DFT results

DFT-r2SCAN predicts that rhombohedral Ga$_3$AlO$_6$ (R$\bar{3}$, No. 148) has a thermal pressure at 300 K (a) of 4.6 MPa/K, a thermal pressure at 300 K (b) of 4.6 MPa/K and a thermal pressure at 300 K (c) of 4.6 MPa/K.
DFT-r2SCAN gives tetragonal SrCu$_2$O$_2$ (I4$_1$/amd, No. 141) a thermal pressure at 300 K (a) of 3.1 MPa/K, a thermal pressure at 300 K (b) of 3.1 MPa/K and a thermal pressure at 300 K (c) of 0.86 MPa/K.